Calculated properties

r2SCAN gives ZnRu₂Y₂ [Immm] a fractional change in magnetic moment per fractional change in volume of 4.63 and a hydrostatic bulk modulus of 108 GPa.

HSE06 predicts that Zn2HfTiN4 [Pmn21] has a theoretical smallest direct gap of 3.91 eV, a theoretical band-gap energy (incl. SOC) of 3.78 eV, a ρ of 6.77 g/cm3 and a decomposition energy (negative if stable) of 29 meV/atom.

r2SCAN+rVV10 predicts that chalcopyrite CuAlS2 [I-42d] has a ρ of 3.53 g/cm3 and a cohesive energy Ec of 4.48 eV per atom. Measurements on it find a density of 3.47 g/cm³ (chalcopyrite).

r2SCAN+rVV10 with HSE06 band edges predicts that a cubic TmMg (100) contact to hexagonal molybdenum disulfide (0001) (remark: this method failed a lab check: a barrier's change between two metals on one substrate; 4f levels left out) has an electron barrier height of 0.55 eV and a hole barrier height of 0.90 eV.